{"formula": "Yb₂Sn", "sg": "P6₃/mmc", "case": "(0001) face, outermost layer Yb, subsurface YbSn and, on the other side, outermost layer YbSn, subsurface Yb", "xc": "DFT (r2SCAN)", "average surface energy [J/m2]": 0.91, "mean surface stress (f_xx + f_yy)/2 (tension positive) [N/m]": 0.7}
{"formula": "BaPd₃Sn₂", "sg": "P6mm", "case": "(112̄1) face, outermost layer Pd₂Sn₂, subsurface Ba and, on the other side, outermost layer Pd, subsurface Ba", "xc": "DFT (r2SCAN)", "average surface energy [J/m2]": 0.71, "mean surface stress (f_xx + f_yy)/2 (tension positive) [N/m]": 2.0}
{"formula": "hexagonal tungsten monocarbide", "sg": "P6̄m2", "case": "(101̄0) face, outermost layer W, subsurface C and, on the other side, outermost layer C, subsurface W", "experimental value": "WC (P-6m2): mean surface energy 2.8 J/m²", "xc": "DFT (r2SCAN)", "average surface energy [J/m2]": 3.96, "mean surface stress (f_xx + f_yy)/2 (tension positive) [N/m]": 3.0}
{"formula": "Sc₃Se₂S", "sg": "Immm", "case": "(011) face, outermost layer Se, subsurface Sc and, on the other side, outermost layer Sc, subsurface S", "xc": "DFT (r2SCAN)", "average surface energy [J/m2]": 0.98, "mean surface stress (f_xx + f_yy)/2 (tension positive) [N/m]": 1.2}
{"formula": "CuHg₂GaTe₄", "sg": "I4̄", "case": "(102) face, outermost layer CuHg₂GaTe₃, subsurface Te and, on the other side, outermost layer Te, subsurface CuHg₂GaTe₃", "xc": "r²SCAN+rVV10", "average surface energy [J/m2]": 0.38, "mean surface stress (f_xx + f_yy)/2 (tension positive) [N/m]": 0.3}
{"formula": "TiCr₃Al₂C₂", "sg": "P3m1", "case": "(101̄1) face, outermost layer Al, subsurface Cr and C and, on the other side, outermost layer Ti, subsurface C", "xc": "DFT (r2SCAN)", "average surface energy [J/m2]": 2.08, "mean surface stress (f_xx + f_yy)/2 (tension positive) [N/m]": 1.3}
{"formula": "Sr3Tl5", "sg": "Cmcm", "case": "(001) surface, ending in half a plane of Tl over 2 Sr and, on the other side, ending in half a plane of Tl over SrTl3", "xc": "DFT (r2SCAN)", "average surface energy [J/m2]": 0.62, "mean surface stress (f_xx + f_yy)/2 (tension positive) [N/m]": 0.6}
{"formula": "Sc2RuZn3", "sg": "R-3m", "case": "(0001) surface, ending in Sc over Ru and, on the other side, ending in 3 Zn over Sc", "xc": "DFT (r2SCAN)", "average surface energy [J/m2]": 1.76, "mean surface stress (f_xx + f_yy)/2 (tension positive) [N/m]": 1.8}
{"formula": "Zr2Rh", "sg": "I4/mcm", "case": "(110) surface, ending in Zr over 2 Rh and, on the other side, ending in 2 Zr over Zr", "xc": "DFT (r2SCAN)", "average surface energy [J/m2]": 1.86, "mean surface stress (f_xx + f_yy)/2 (tension positive) [N/m]": 1.4}
{"formula": "Ba₂MnUO₆", "sg": "Fm3̄m", "case": "(210) face, outermost layer O (out of MnUO₄), subsurface Ba₂O (out of Ba₂O₂) and MnUO₄ and, on the other side, outermost layer O (out of Ba₂O₂), subsurface MnUO₃ (out of MnUO₄) and Ba₂O₂", "xc": "r²SCAN+U", "average surface energy [J/m2]": 0.92, "height of occupied surface states above the valence-band maximum (VBM) [eV]": 0.27, "mean surface stress (f_xx + f_yy)/2 (tension positive) [N/m]": 0.9}
{"formula": "CaLa₂Se₄", "sg": "I4̄2d", "case": "(100) face, outermost layer a half-occupied layer of Se, subsurface La, 2 Se and 2 La and, on the other side, outermost layer a half-occupied layer of Se, subsurface 2 Ca", "xc": "r²SCAN+rVV10", "average surface energy [J/m2]": 0.75, "height of occupied surface states above the valence-band maximum (VBM) [eV]": 0.13, "mean surface stress (f_xx + f_yy)/2 (tension positive) [N/m]": 0.5}
{"formula": "SnGe₃Te₄", "sg": "Pmmm", "case": "(001) face, outermost layer GeTe, subsurface GeTe and GeTe and, on the other side, outermost layer SnTe, subsurface GeTe", "xc": "r²SCAN+rVV10", "average surface energy [J/m2]": 0.46, "mean surface stress (f_xx + f_yy)/2 (tension positive) [N/m]": 0.6}
{"formula": "Fe₆Ge₂B", "sg": "P6̄2m", "case": "(112̄0) face, outermost layer Fe, subsurface 2 Fe, Fe and Ge₂B and, on the other side, outermost layer 2 Fe, subsurface Ge₂B", "xc": "DFT (r2SCAN)", "average surface energy [J/m2]": 1.82, "mean surface stress (f_xx + f_yy)/2 (tension positive) [N/m]": 0.4}
{"formula": "BaIrZnGa₂", "sg": "P4/mmm", "case": "(001) face, outermost layer BaZn, subsurface IrGa₂ and, on the other side, outermost layer IrGa₂, subsurface BaZn", "xc": "DFT (r2SCAN)", "average surface energy [J/m2]": 0.87, "mean surface stress (f_xx + f_yy)/2 (tension positive) [N/m]": 2.0}
{"formula": "Ni₃Te₂Se₄", "sg": "C2/m", "case": "(001) face, outermost layer Se, subsurface Te and, on the other side, outermost layer Ni, subsurface Se", "xc": "DFT (r2SCAN)", "average surface energy [J/m2]": 0.31, "mean surface stress (f_xx + f_yy)/2 (tension positive) [N/m]": 1.3}
{"formula": "D03 LaMg₃", "case": "(111) face, outermost layer a half-occupied layer of Mg, subsurface La and, on the other side, outermost layer a half-occupied layer of Mg, subsurface Mg and Mg", "xc": "DFT (r2SCAN)", "average surface energy [J/m2]": 1.00, "mean surface stress (f_xx + f_yy)/2 (tension positive) [N/m]": 0.6}